Calculated properties

KLaZr$_2$O$_6$ in Pmm2 by PBE => conventional cell volume 145.3 Å³, number of atoms in the cell 10, volume per atom 14.53 Å³
La$_2$Pt$_2$In in P4/mbm by r²SCAN => volume of the unit cell 247.9 Å³, number of formula units Z 2, volume per atom 24.79 Å³
BaSrZr$_2$O$_6$ in Pmm2 by rigid-ion Morse (force field) (remark: doubtful) => conventional cell volume 145.8 Å³, number of formula units Z 1
Sc$_3$InSe$_4$ in Pm by r²SCAN+rVV10 => volume of the unit cell 1854 Å³, number of formula units Z 10, volume per atom 23.17 Å³
CsBaI3 in Pnma by PBEsol => unit cell volume (Z = 4) 963.4 Å³
KNbSe$_2$ in P6$_3$mc by r²SCAN+rVV10 => volume of the conventional unit cell (8 atoms) 180.4 Å³
Sn$_3$Pb$_3$C$_4$Ge$_2$ in Cm by LDA => conventional cell volume (24 atoms) 468.7 Å³
Ti$_3$CoRh$_2$ in P4/mmm by PBEsol => conventional cell volume (6 atoms) 83.16 Å³, volume per atom 13.86 Å³
Al$_2$CO (aluminum monoxycarbide) in P$\bar{4}$m2 by SevenNet-l3i5 (machine-learned potential) => unit cell volume (4 atoms) 45.89 Å³, volume per atom 11.47 Å³
Fe$_4$Ag$_5$ in I4/mmm by EAM (force field) => unit cell volume 271.2 Å³, number of atoms in the cell 18, volume per atom 15.07 Å³
LiMg3Ga3 in Cmcm by r²SCAN => conventional cell volume (28 atoms) 536.2 Å³
Tl4SeCl2 in I-42d by r²SCAN+rVV10 => cell volume V 841.4 Å³, number of formula units Z 4, volume per atom 30.05 Å³
Cd$_4$STe$_3$ in Pmn2$_1$ by r²SCAN => cell volume 520.4 Å³, number of formula units Z 2
CdZn$_3$Se$_4$ in I$\bar{4}$2m by r²SCAN => conventional cell volume (16 atoms) 384.0 Å³
Hf$_4$In$_5$Al in P4/m by r²SCAN => unit cell volume 209.6 Å³, number of formula units Z 1
HfMn$_2$AsP in P4/mmm by PBEsol => volume of the conventional unit cell (Z = 2) 136.2 Å³
TiPdSi$_2$ in P2$_1$/m by optB88-vdW => volume of the unit cell 123.6 Å³, number of atoms in the cell 8
NiAs-type chromium antimonide by LDA => conventional cell volume 73.83 Å³, number of atoms in the cell 4
Sr$_2$HfTiO$_6$ in I4/m by vdW-DF2 => unit cell volume 272.4 Å³, number of formula units Z 2
MnP-type iridium monosilicide in Pnma by HSEsol => volume of the unit cell 109.3 Å³, number of formula units Z 4
CaAu$_2$Te$_2$ in P$\bar{3}$m1 by r²SCAN+D3(BJ) => unit cell volume (Z = 1) 139.8 Å³
Zn$_3$Al in I4/mmm by LDA => cell volume V 114.2 Å³, number of formula units Z 2, volume per atom 14.28 Å³
CaInSnH in P3m1 by PET-MAD-S 1.6 (machine-learned potential) => unit cell volume 91.85 Å³, number of formula units Z 1, volume per atom 22.96 Å³
BiVF$_6$ in Fm$\bar{3}$m by PBEsol => unit-cell volume 588.0 Å³, number of atoms in the cell 32
C5H6N4O in P21 by r²SCAN+rVV10 => volume of the conventional unit cell 553.6 Å³, number of atoms in the cell 64
Ta$_2$OsIr$_2$NiZn$_2$ in P$\bar{4}$m2 by PET-OMat-S (machine-learned potential) (remark: doubtful: it relaxed to a cell whose proportions differ from the given one's by over 8%) => cell volume (8 atoms) 118.3 Å³, volume per atom 14.79 Å³
SnHg$_3$ZnTe$_5$ in R3m by PBEsol => volume of the conventional unit cell (hexagonal axes, 30 atoms) 1047 Å³
RhCo in R$\bar{3}$m by PET-OMat-S (machine-learned potential) => volume of the unit cell (hexagonal axes, 6 atoms) 76.38 Å³
Cr2O3Cl3 in Cc by r²SCAN+rVV10 => cell volume V (32 atoms) 613.4 Å³
Sr2SnGeP4 in I-4 by HSE06 => volume of the conventional unit cell 415.8 Å³, number of atoms in the cell 16
Sr$_2$PtNiO$_6$ in R$\bar{3}$ by PBEsol => conventional cell volume (hexagonal axes) 348.0 Å³, number of atoms in the cell 30
VWTaO$_6$ in P4$_2$nm by PET-OMat-S (machine-learned potential) (remark: not the ground state) => unit cell volume (Z = 2) 214.8 Å³